Simulation summary

Crystal & Symmetry & Method & Remark & Result & expt. \\
\hline
La$_{3}$NBr$_{6}$ & No. 61 & HSE & - & calculated minimum direct band gap 4.30 eV; calculated band-gap energy (incl. SOC) 4.26 eV & - \\
CrScNa$_{2}$F$_{8}$ & No. 65 & HSE & - & calculated minimum direct band gap 5.42 eV & - \\
NbCrPbO$_{6}$ & No. 163 & HSE & - & calculated minimum direct band gap 2.10 eV; calculated band-gap energy (incl. SOC) 2.01 eV & - \\
CoCu$_{4}$Ge$_{2}$S$_{7}$ & No. 5 & r²SCAN & - & calculated minimum direct band gap 0.75 eV & - \\
TiHfCaSrO$_{6}$ & No. 216 & HSE & - & calculated minimum direct band gap 4.14 eV; calculated band-gap energy (incl. SOC) 4.11 eV; calculated direct band gap with SOC 4.11 eV & - \\
Sr2TiMoO6 & C2/m & r2SCAN+U & - & calculated minimum direct band gap 0.64 eV & - \\
PuHgAgO$_{5}$ & No. 15 & HSE & - & calculated minimum direct band gap 1.91 eV & - \\
AgAm5S8 & I-4 & HSE & - & calculated minimum direct band gap 1.23 eV & - \\
rock-salt BaTe & Fm-3m & HSE & - & calculated minimum direct band gap 2.74 eV; calculated band-gap energy (incl. SOC) 2.04 eV; volumetric mass density 5.03 g/cm³; decomposition energy (negative if stable) -298 meV/atom & density 5.13 g/cm³ (298 K) \\
URb$_{2}$F$_{8}$ & No. 44 & HSE & - & calculated minimum direct band gap 4.67 eV; calculated band-gap energy (incl. SOC) 4.07 eV; calculated direct band gap with SOC 4.07 eV & - \\
PtSi$_{2}$P$_{4}$ & No. 14 & r2SCAN+rVV10 & - & calculated minimum direct band gap 0.44 eV & - \\
YGdLi$_{2}$F$_{8}$ & No. 82 & HSE & - & calculated minimum direct band gap 10.15 eV & - \\
trigonal K$_{2}$GeF$_{6}$ & - & HSE & - & calculated minimum direct band gap 8.65 eV; volumetric mass density 3.32 g/cm³; decomposition energy (negative if stable) -57 meV/atom & density 3.32 g/cm³ \\
Zn$_{2}$O$_{2}$F$_{4}$ & No. 12 & HSE & - & calculated minimum direct band gap 4.82 eV & - \\
In$_{4}$K$_{3}$Br$_{8}$ & No. 12 & HSE & - & calculated minimum direct band gap 0.94 eV & - \\
pyrochlore Hf$_{2}$La$_{2}$O$_{7}$ & No. 227 & HSE & - & calculated minimum direct band gap 6.00 eV; calculated band-gap energy (incl. SOC) 5.91 eV & Hf2La2O7 (Fd-3m): band gap 5.6 eV (film, photoconductivity) \\
TaRb$_{2}$Br$_{6}$ & No. 225 & r2SCAN+rVV10 & - & calculated minimum direct band gap 0.46 eV & - \\
beta-Er(BH4)3 & - & HSE & 4f levels left out & calculated minimum direct band gap 5.97 eV & - \\
IrScS$_{3}$ & No. 62 & HSE & - & calculated minimum direct band gap 1.70 eV; calculated band-gap energy (incl. SOC) 1.67 eV & - \\
NiRb$_{2}$HCl$_{6}$ & No. 12 & r2SCAN+U+rVV10 & - & calculated minimum direct band gap 1.05 eV & - \\
SnPbCa$_{2}$Te$_{4}$ & No. 123 & HSE & - & calculated minimum direct band gap 0.75 eV & - \\
GaCuF$_{6}$ & No. 148 & HSE & - & calculated minimum direct band gap 3.90 eV & - \\
AgTeOF$_{3}$ & No. 86 & HSE & - & calculated minimum direct band gap 4.56 eV; calculated band-gap energy (incl. SOC) 4.48 eV; calculated direct band gap with SOC 4.48 eV & - \\
Ba2ZrVO6 & I4/mmm & HSE & - & calculated minimum direct band gap 2.26 eV & - \\
Ti$_{3}$NbV$_{2}$P$_{6}$O$_{24}$ & No. 146 & HSE & - & calculated minimum direct band gap 1.28 eV & - \\
Ce$_{2}$OCl$_{3}$ & No. 12 & HSE & - & calculated minimum direct band gap 1.79 eV & - \\
SnCuCe$_{3}$S$_{7}$ & No. 173 & HSE & - & calculated minimum direct band gap 2.79 eV & - \\
SnAu$_{2}$CdS$_{4}$ & No. 15 & HSEsol & - & calculated minimum direct band gap 1.38 eV; volumetric mass density 6.76 g/cm³; decomposition energy (negative if stable) 37 meV/atom & - \\
CsCuSeBr6 & C2 & HSE & - & calculated minimum direct band gap 1.86 eV; calculated band-gap energy (incl. SOC) 1.77 eV & - \\
Ho$_{5}$O$_{10}$Te$_{2}$Cl$_{3}$ & No. 12 & HSE & 4f levels left out & calculated minimum direct band gap 4.91 eV; calculated band-gap energy (incl. SOC) 4.89 eV; calculated direct band gap with SOC 4.89 eV & - \\
RbCs$_{3}$Te$_{2}$ & No. 115 & HSE & - & calculated minimum direct band gap 2.63 eV; calculated band-gap energy (incl. SOC) 2.42 eV; calculated direct band gap with SOC 2.44 eV & - \\
BeNaAs & No. 129 & HSE & - & calculated minimum direct band gap 2.03 eV; calculated band-gap energy (incl. SOC) 1.86 eV & - \\